Computed values

Crystal & Space group & Method & DOS at the Fermi level [per eV per atom] \\
\hline
monoclinic ScCuTe₂ & P2/m, No. 10 & r2SCAN+rVV10 & 0.011 \\
orthorhombic Ga₉In₃Au₂ & Immm, No. 71 & r²SCAN & 0.34 \\
Sr2FeHfO6 & C2/m & r2SCAN+U & 0.036 \\
tetragonal Ag₄Mg₃Y & P4/mmm, No. 123 & r²SCAN & 0.42 \\
FeIr3Zn2 & Cmmm & r²SCAN & 0.30 \\
trigonal Ti₃CSbN & P-3m1, No. 164 & r²SCAN & 0.54 \\
orthorhombic GaAg₂Mg₂ & Cmc2₁, No. 36 & r²SCAN & 0.24 \\
Ba3Pt2Bi4 & C2/m & r2SCAN+rVV10 & 0.24 \\
Y4TiCo5 & P4/mmm & r²SCAN & 0.47 \\
BaZr2S4 & Cmcm & r²SCAN & 0.31 \\
Fe5Al & C2/m & r²SCAN & 0.49 \\
monoclinic GaZn₂Ca₈ & Cm, No. 8 & r²SCAN & 0.68 \\
Ti5Mo & P4/mmm & r²SCAN & 1.51 \\
cubic Zn₄Ag₃F₁₂ & Im-3, No. 204 & r²SCAN & 0.77 \\
Ti2Mn & Cmcm & r²SCAN & 0.77 \\
monoclinic Zr₈O₂N₃ & C2/m, No. 12 & r²SCAN & 0.47 \\